Calculated properties

When Y2Cu2GaGe (space group P-6m2) is calculated with DFT-r2SCAN, the unit-cell volume is 114.6 Å³ and the number of formula units Z is 1.

When Sn₂PO₄F (space group P1̄, triclinic) is calculated with r2SCAN+rVV10, the conventional cell volume (Z = 2) is 253.0 Å³.

When InAl3N3Sb (space group Cm) is calculated with MACE-MPA-0 (machine-learned potential), the unit cell volume (16 atoms) is 265.6 Å³.

When Rb4Ge9 (space group I4mm) is calculated with DFT-r2SCAN, the unit-cell volume (Z = 2) is 877.0 Å³.

When HgLi₄Cl₆ (space group Cm, monoclinic) is calculated with r2SCAN+rVV10, the cell volume (22 atoms) is 424.8 Å³.

When Ba3GaN3HF (space group P-1) is calculated with DFT-r2SCAN, the cell volume is 330.5 Å³ and the number of formula units Z is 2.

When Bi₆CeO₁₂ (space group P1, triclinic) is calculated with r2SCANh, the volume of the conventional unit cell (19 atoms) is 296.0 Å³ and the volume per atom is 15.58 Å³.

When CrHo₃O₆ (space group R3̄, rhombohedral) is calculated with r2SCAN+rVV10, the volume of the unit cell (hexagonal axes) is 785.4 Å³ and the number of atoms in the cell is 60.